C16H14 (space group C2/c) by r2SCAN+rVV10 -> electron density of states mass 1.7 m_e, effective density of conduction states at 300 K 5.7e+19 per cm³, distance to the next conduction band 0.00 eV, hole mass 4.6 m_e, hole density of states mass 11 m_e, effective density of valence states at 300 K 9.4e+20 per cm³
TmMn6Ge6 (space group P6/mmm) by r2SCAN -> states at the Fermi level per eV per atom of its element (Tm 5d) 0.23, states at the Fermi level per eV per atom of its element (Mn 3d) 0.36, states at the Fermi level per eV per atom of its element (Ge 4s) 0.007, states at the Fermi level per eV per atom of its element (Ge 4p) 0.093
MnSiF6·6H2O (space group P-3) by r2SCAN+U+rVV10 -> electrons per atom (filled shells, Mn 3d) 5.2, band centre from the valence band top (filled shells, Mn 3d) -1.68 eV, electrons per atom (filled shells, H 1s) 0.3, band centre from the valence band top (filled shells, H 1s) -8.27 eV, electrons per atom (filled shells, Si 3p) 0.6, band centre from the valence band top (filled shells, Si 3p) -7.29 eV
I-42d AgInTe2(001) on P-4m2 InGaSb2(001) [zincblende (100)], fit 4 by r2SCAN+rVV10 (remark: not checked against measurements) -> valence offset (film less substrate) -0.17 eV, conduction offset (film less substrate) 0.37 eV
Mg2InCr3S8 (space group R-3m), T = 600 K by r2SCAN -> cubic forces at classical thermal displacements percent of harmonic 24, four phonon percent of heat carrying phonons scattering 9, tunnelling percent of conductivity 6
GaAs0.5625P0.4375/GaAs on GaAs0.5P0.5(001) by HSE06 with spin–orbit coupling -> electron barrier from the first layer into the second -0.250 eV, hole barrier from the first layer into the second -0.276 eV, calculated first layer's gap 1.93 eV, calculated second layer's gap 1.41 eV
Zr2TaTe6(20-1) surface (space group C2/m) by r2SCAN+D4 -> surface energy 0.14 J/m²
murdochite-type Ni6MnO8 by r2SCAN+U -> shear modulus 96 GPa, Young's modulus 245 GPa
CsLi2Bi (space group Pmmn) by G0W0 from HSE06 with spin-orbit coupling -> inversion energy by G0W0 (negative if inverted) 1.14 eV, margin of the class by G0W0 1.14 eV
BeZn2Se2Te (space group P3m1) by r2SCAN -> hole mass (harmonic mean over directions) 0.335 m_e
V2Rh3Ge (space group Cmmm) by r2SCAN with spin–orbit coupling -> magnetic anisotropy constant 0.16 MJ/m³, magnetic anisotropy energy 0.042 meV per magnetic atom, spin magnetisation 0.11 T
YMgIr4 (space group F-43m) by r2SCAN -> mean Bader basin volume (Y) 13.8 Å³, mean Bader basin volume (Mg) 6.0 Å³, mean Bader basin volume (Ir) 20.8 Å³